Within r²SCAN, harmonic, NaSmO2 [Cccm] is found to have a ratio of the lowest phonon gap's upper edge to its lower (1 if there is no gap) by r2SCAN of 1.07, a zero-point energy by r2SCAN of 48.5 meV per atom and a vibrational entropy at 298 K by r2SCAN of 99.6 J/(mol K). Within r²SCAN, harmonic, B31 NiSi is found to have a ratio of the lowest phonon gap's upper edge to its lower (1 if there is no gap) by r2SCAN of 1, a zero-point energy by r2SCAN of 49.0 meV per atom and a vibrational entropy at 298 K by r2SCAN of 45.0 J/(mol K). Measurements on it find a standard entropy of 44.4 J/(mol K) (298 K). Within r²SCAN+rVV10, harmonic, antifluorite Ca₂Si is found to have a ratio of the lowest phonon gap's upper edge to its lower (1 if there is no gap) by r2SCAN of 1, a zero-point energy by r2SCAN of 33.1 meV per atom, a vibrational entropy at 298 K by r2SCAN of 93.6 J/(mol K) and a harmonic heat capacity at 298 K by r2SCAN of 69.9 J/(mol K). Within r²SCAN, harmonic, Hf3GeO8 [I-42m] is found to have a ratio of the lowest phonon gap's upper edge to its lower (1 if there is no gap) by r2SCAN of 1.01, a zero-point energy by r2SCAN of 71.9 meV per atom and a vibrational entropy at 298 K by r2SCAN of 223 J/(mol K). Within harmonic phonons (r²SCAN, with PBE+U's Born charges), Ba2CuWO6 [I4/mmm] is found to have a ratio of the lowest phonon gap's upper edge to its lower (1 if there is no gap) by r2SCAN of 1.09, a top of the phonon spectrum by r2SCAN of 820 cm⁻¹, a lowest optical phonon at Γ (negative if imaginary) by r2SCAN of 87 cm⁻¹ and a harmonic heat capacity at 298 K by r2SCAN of 203 J/(mol K). Al2 Ge1 N4 Zn1 [I4̄2m] (element: Ge) was studied in r²SCAN+rVV10, harmonic, where its ratio of the lowest phonon gap's upper edge to its lower (1 if there is no gap) by r2SCAN equals 1.07, its zero-point energy by r2SCAN equals 88.8 meV per atom, its vibrational entropy at 298 K by r2SCAN equals 105.6 J/(mol K), its mean frequency of Ge's vibrations by r2SCAN equals 286 cm⁻¹, its mean force constant of Ge by r2SCAN equals 466 N/m and its root-mean-square displacement of Ge along one axis at 0 K by r2SCAN equals 0.0323 Å. Within r²SCAN+rVV10, harmonic, NbCl5 [P-1] is found to have a ratio of the lowest phonon gap's upper edge to its lower (1 if there is no gap) by r2SCAN of 1.08, a zero-point energy by r2SCAN of 34.7 meV per atom, a vibrational entropy at 298 K by r2SCAN of 210.0 J/(mol K) and a harmonic heat capacity at 298 K by r2SCAN of 136.8 J/(mol K). Experiment gives NbCl5 (C2/m) a standard entropy of 210.5 J/(mol K) (single crystal, 298 K) and a heat capacity of 148.1 J/(mol K) (single crystal, 298 K). Al2 Ir1 Rh1 [Fm3̄m] was studied in r²SCAN, harmonic, where its ratio of the lowest phonon gap's upper edge to its lower (1 if there is no gap) by r2SCAN equals 1.3, its zero-point energy by r2SCAN equals 43.6 meV per atom and its vibrational entropy at 298 K by r2SCAN equals 102.8 J/(mol K). Within r²SCAN, harmonic, Ba1 O6 Pb1 Ra1 Te1 [I4̄] is found to have a ratio of the lowest phonon gap's upper edge to its lower (1 if there is no gap) by r2SCAN of 1.19, a zero-point energy by r2SCAN of 48.7 meV per atom and a vibrational entropy at 298 K by r2SCAN of 301 J/(mol K). Ge2 K2 O9 Pb2 [Cmcm] was studied in r²SCAN, harmonic, where its ratio of the lowest phonon gap's upper edge to its lower (1 if there is no gap) by r2SCAN equals 1.2, its zero-point energy by r2SCAN equals 60.1 meV per atom and its vibrational entropy at 298 K by r2SCAN equals 372 J/(mol K). Ag1 Cl6 Cs2 Y1 [Fm3̄m] was studied in r²SCAN+rVV10, harmonic, where its ratio of the lowest phonon gap's upper edge to its lower (1 if there is no gap) by r2SCAN equals 1.51, its zero-point energy by r2SCAN equals 21.3 meV per atom, its vibrational entropy at 298 K by r2SCAN equals 462 J/(mol K), its harmonic heat capacity at 298 K by r2SCAN equals 240 J/(mol K) and its frequency of the octahedra's tilt (negative if imaginary) by r2SCAN equals 21 cm⁻¹. delafossite CuAlO₂ [R3̄m] was studied in r²SCAN, harmonic, where its ratio of the lowest phonon gap's upper edge to its lower (1 if there is no gap) by r2SCAN equals 1, its zero-point energy by r2SCAN equals 78.1 meV per atom and its vibrational entropy at 298 K by r2SCAN equals 64.4 J/(mol K). In the lab, CuAlO2 (R-3m) shows a standard entropy of 67 J/(mol K) (298 K). Ge1 Ir2 S1 Se2 [P2₁] (element: Ge) was studied in r²SCAN+rVV10, harmonic, where its ratio of the lowest phonon gap's upper edge to its lower (1 if there is no gap) by r2SCAN equals 1.06, its zero-point energy by r2SCAN equals 40.0 meV per atom, its vibrational entropy at 298 K by r2SCAN equals 163.2 J/(mol K), its mean frequency of Ge's vibrations by r2SCAN equals 219 cm⁻¹, its mean force constant of Ge by r2SCAN equals 220 N/m and its root-mean-square displacement of Ge along one axis at 0 K by r2SCAN equals 0.0345 Å. Ba1 Sb2 [P2₁/m] was studied in r²SCAN+rVV10, harmonic, where its ratio of the lowest phonon gap's upper edge to its lower (1 if there is no gap) by r2SCAN equals 1.1, its zero-point energy by r2SCAN equals 17.3 meV per atom and its vibrational entropy at 298 K by r2SCAN equals 143.7 J/(mol K). Pd2ZrIn [Fm-3m] was studied in r²SCAN, harmonic, where its ratio of the lowest phonon gap's upper edge to its lower (1 if there is no gap) by r2SCAN equals 1, its zero-point energy by r2SCAN equals 21.0 meV per atom and its vibrational entropy at 298 K by r2SCAN equals 172.4 J/(mol K). ordered ZnGe₀.₅Si₀.₅N₂ [Pc] (element: Ge) was studied in r²SCAN+rVV10, harmonic, where its ratio of the lowest phonon gap's upper edge to its lower (1 if there is no gap) by r2SCAN equals 1.05, its zero-point energy by r2SCAN equals 85.7 meV per atom, its vibrational entropy at 298 K by r2SCAN equals 60.4 J/(mol K), its mean frequency of Ge's vibrations by r2SCAN equals 287 cm⁻¹ and its mean force constant of Ge by r2SCAN equals 466 N/m.